Simulation summary

[r2SCAN+rVV10] amorphous Ge26Sn10Se64 (remark: a learned potential made the glass): harmonic heat capacity (100 K) = 0.212 J/(g K), harmonic heat capacity (150 K) = 0.253 J/(g K), harmonic heat capacity (200 K) = 0.273 J/(g K), harmonic heat capacity (250 K) = 0.284 J/(g K), harmonic heat capacity (300 K) = 0.291 J/(g K), harmonic heat capacity (400 K) = 0.297 J/(g K)
[r2SCAN meta-GGA] Dy2Al2TeSe5 [Amm2, orthorhombic]: electronic permittivity = 9.42
[r2SCAN meta-GGA] LaRhPF [P4/nmm, tetragonal] (remark: metallic, and in good metals electrons carry most of the heat): bulk over shear modulus = 1.82, longitudinal sound speed = 5.65 km/s, transverse sound speed = 3.18 km/s, mean sound speed = 3.53 km/s, Debye temperature = 410 K, minimum lattice thermal conductivity = 1.0 W/(m K)
[r2SCAN meta-GGA] Gd13Bi3O24 [Pm]: energy of formation = -3.2 eV/atom
[r2SCAN meta-GGA] Cs3RbZn2Sn2 [Pm, monoclinic]: electron mass (at 14° from a) = 0.65 m_e, electron mass (along b) = 1.0 m_e, electron mass (at 14° from the normal to the ab plane) = 1.3 m_e
[r2SCAN meta-GGA] Sr3Al2SnSi [Imm2, orthorhombic]: states at the Fermi level per eV per atom of its element (Sr 4d) = 0.36, states at the Fermi level per eV per atom of its element (Al 3p) = 0.22, states at the Fermi level per eV per atom of its element (Sn 5s) = 0.003, states at the Fermi level per eV per atom of its element (Sn 5p) = 0.14, states at the Fermi level per eV per atom of its element (Si 3p) = 0.14
[r2SCAN+rVV10] Tl3BeCl5 [I4/mcm, tetragonal]: hole mass (in the ab plane) = 1.4 m_e, hole mass (along c) = 8.0 m_e
[r2SCAN+rVV10] YInTe2 [R-3m, rhombohedral]: absorption of a small sphere in water (400 to 700 nm) = 3.9 μm²/μm³, absorption of a small sphere in water (700 to 1350 nm) = 0.17 μm²/μm³
[MS-B86bl] Y3Au2In [P4/mmm, tetragonal], -1% biaxial strain in the (100) plane: density of states within about 0.2 eV of the Fermi level = 0.578 states/eV per atom, energy relative to the unstrained cell = 1.793 meV/atom, mean in-plane stress, positive in tension = -1.098 GPa
[r2SCAN meta-GGA] Ba2UO2(PO4)2 [P-1, triclinic]: energy above hull = 0.0 meV/atom, cohesive energy = 6.09 eV/atom, density = 5.12 g/cm³, formation energy with spin-orbit coupling = -3.117 eV/atom
[r2SCAN meta-GGA] Cs2ZrBr5I [I4mm, tetragonal], -1.6% biaxial strain in the (100) plane: lowest optical phonon at the zone centre (negative if imaginary) = 22.28 cm⁻¹, mean electronic relative permittivity = 3.390, long-wavelength refractive index (mean over directions) = 1.841
[r2SCAN with HSE06 band edges] BaSrMgSi2O7 [P21, monoclinic], K atom occupying a Ba lattice site (KBa), in the growth that favours it most (remark: further charges may be stable): formation energy with Fermi level in mid gap = -0.23 eV
[r2SCAN meta-GGA] Sc4SiTe2Se [P2/m, monoclinic]: plasma frequency = 3.32 eV, rms Fermi velocity = 4.52 ×10⁵ m/s, resistivity times mean free path = 21.1 ×10⁻¹⁶ Ω m², lowest plasma frequency = 2.47 eV, highest plasma frequency = 3.68 eV, resistivity times mean free path along best axis = 17.1 ×10⁻¹⁶ Ω m²
[HSE06 hybrid DFT] CsKRb2Br4F4 [Amm2, orthorhombic]: calculated band gap = 3.5 eV
[DD-RSH-CAM] Li2O [Fm-3m], Zn on Li's site: transition level above valence band (+1/0) = 7.53 eV, transition level below conduction band (+1/0) = 1.59 eV, transition level above valence band (0/-1) = 7.79 eV, transition level below conduction band (0/-1) = 1.33 eV, transition level above valence band (-1/-2) = 8.64 eV, transition level below conduction band (-1/-2) = 0.48 eV
[r2SCAN meta-GGA] TaRuCo [P63/mmc, hexagonal], at 3 GPa (remark: without LO-TO splitting): top optical phonon = 276 cm-1